DFT results

* La4Zr3O12 (lanthanum zirconium oxide) in P1, Hf substituting for La, site 1a at 0.56 0.09 0.26, in the growth that favours it most: r²SCAN with HSE06 band edges formation energy E_f of the defect with charge +1 for a Fermi level at the top of the valence band -3.81 eV, formation energy E_f of the defect with charge -1 for a Fermi level at the top of the valence band 5.67 eV
* GaAl7N8 in Cm, N vacancy, site 4b at 0.15 0.25 0.17, in the growth that favours it most: r²SCAN with HSE06 band edges formation energy E_f of the defect with charge +3 for a Fermi level at the top of the valence band -1.09 eV, formation energy E_f of the defect with charge +2 for a Fermi level at the top of the valence band -0.34 eV, formation energy E_f of the defect with charge +1 for a Fermi level at the top of the valence band 0.51 eV, formation energy E_f of the defect with charge 0 for a Fermi level at the top of the valence band 4.51 eV, formation energy E_f of the defect with charge -1 for a Fermi level at the top of the valence band 9.10 eV, formation energy E_f of the defect with charge -2 for a Fermi level at the top of the valence band 14.25 eV
* AgBaSeF in P4/nmm, Ba-on-Ag antisite, in the growth that favours it most: r²SCAN with HSE06 band edges (remark: further charges may be stable) formation energy E_f of the defect with charge -1 for a Fermi level at the top of the valence band 5.99 eV, formation energy E_f of the defect with charge -2 for a Fermi level at the top of the valence band 8.79 eV
* La3YO6 (lanthanum yttrium oxide) in R-3, Y self-interstitial, in the growth that favours it most: r²SCAN with HSE06 band edges (remark: further charges may be stable) formation energy E_f of the defect with charge +3 for a Fermi level at the top of the valence band -9.59 eV, formation energy E_f of the defect with charge +2 for a Fermi level at the top of the valence band -5.61 eV
* half-Heusler TiCoSb in F-43m, Ge on Sb's site, in the growth that favours it most: r²SCAN with HSE06 band edges formation energy E_f of the defect with charge 0 for a Fermi level at the top of the valence band 0.76 eV, formation energy E_f of the defect with charge -1 for a Fermi level at the top of the valence band 0.79 eV
* Bi2O6S in C2/c, Ni substituting for Bi, in the growth that favours it most: r²SCAN with HSE06 band edges (remark: further charges may be stable) formation energy E_f of the defect with charge -3 for a Fermi level at the top of the valence band 10.08 eV
* AlZnAsS in R3m, Mg substituting for Al, in the growth that favours it most: r²SCAN with HSE06 band edges formation energy E_f of the defect with charge 0 for a Fermi level at the top of the valence band 2.06 eV, formation energy E_f of the defect with charge -1 for a Fermi level at the top of the valence band 2.23 eV
* AgGeSiP3 in Cm, Cr substituting for Ge, in the growth that favours it most: r²SCAN with HSE06 band edges (remark: further charges may be stable) formation energy E_f of the defect with charge -1 for a Fermi level at the top of the valence band 1.03 eV, formation energy E_f of the defect with charge -2 for a Fermi level at the top of the valence band 1.54 eV, formation energy E_f of the defect with charge -3 for a Fermi level at the top of the valence band 2.51 eV
* BaTi2O5 (barium titanium oxide) in Pnma, Ba vacancy, in the growth that favours it most: r²SCAN with HSE06 band edges formation energy E_f of the defect with charge +4 for a Fermi level at the top of the valence band -0.35 eV, formation energy E_f of the defect with charge +3 for a Fermi level at the top of the valence band -0.15 eV, formation energy E_f of the defect with charge +2 for a Fermi level at the top of the valence band 0.86 eV, formation energy E_f of the defect with charge +1 for a Fermi level at the top of the valence band 2.33 eV, formation energy E_f of the defect with charge -2 for a Fermi level at the top of the valence band 6.83 eV
* Zn3BeS4 (zinc beryllium sulfide) in I-42m, Zn-on-S antisite, in the growth that favours it most: r²SCAN with HSE06 band edges formation energy E_f of the defect with charge +2 for a Fermi level at the top of the valence band -0.66 eV, formation energy E_f of the defect with charge +1 for a Fermi level at the top of the valence band 1.19 eV, formation energy E_f of the defect with charge 0 for a Fermi level at the top of the valence band 3.34 eV, formation energy E_f of the defect with charge -1 for a Fermi level at the top of the valence band 6.22 eV, formation energy E_f of the defect with charge -2 for a Fermi level at the top of the valence band 9.97 eV, formation energy E_f of the defect with charge -3 for a Fermi level at the top of the valence band 14.87 eV
* delta-GaSe in P6_3mc, Cl substituting for Se, site 2a at 0 0 0.36, in the growth that favours it most: r²SCAN+rVV10 with HSE06 band edges formation energy E_f of the defect with charge +1 for a Fermi level at the top of the valence band 0.26 eV, formation energy E_f of the defect with charge 0 for a Fermi level at the top of the valence band 1.40 eV, formation energy E_f of the defect with charge -1 for a Fermi level at the top of the valence band 2.63 eV
* Ag2O3 in Fdd2, interstitial Cu, in equilibrium with the phases into which the crystal would decompose: r²SCAN with HSE06 band edges formation energy E_f of the defect with charge 0 for a Fermi level at the top of the valence band 1.47 eV